Computed values

Mn3Al8O18 (space group R-3) by r2SCAN+U → volume of the conventional unit cell (hexagonal axes, 87 atoms) 755.2 Å³
FeGa4Al (space group I4/mcm) by vdW-DF2 → unit cell volume 432.5 Å³, number of formula units Z 4, volume per atom 18.02 Å³
Sb2S3 (space group C2/m) by PBE+D3(BJ) → unit cell volume (Z = 4) 476.7 Å³
hexagonal-diamond Ge (space group P63/mmc) by DFT (r2SCAN) → unit cell volume (4 atoms) 91.28 Å³, volume per atom 22.82 Å³
Ba3Er2P4S16 (space group Pbcn) by PBE0 → volume of the conventional unit cell 2533 Å³, number of atoms in the cell 100
BaIr2Sn5 (space group Immm) by MACE-MPA-0 (machine-learned potential) → cell volume (Z = 2) 403.6 Å³
CrB-type SrSi (space group Cmcm) by PET-OMAD-S (machine-learned potential) → unit cell volume 213.8 Å³, number of formula units Z 4
Pd6AuCu2Sn3 (space group Pmmm) by BEEF-vdW → conventional cell volume 201.0 Å³, number of formula units Z 1